With r²SCAN, we obtain for NaNbO3 [P-1] a mean surface energy of the equilibrium shape of 0.45 J/m², a share of the equilibrium shape on its main form of face of 44 %, a flatness of the equilibrium shape of 1.61, an elongation of the equilibrium shape of 1.36, a sphericity of the equilibrium shape of 0.81 and a formation energy of a 5 nm particle of -2.626 eV per atom. With r²SCAN, we obtain for Sc3Hf2Hg2B8 [P-3m1] a mean surface energy of the equilibrium shape of 1.37 J/m², a share of the equilibrium shape on its main form of face of 58 %, a flatness of the equilibrium shape of 3.01, an elongation of the equilibrium shape of 1, a sphericity of the equilibrium shape of 0.76 and a formation energy of a 5 nm particle of -0.676 eV per atom.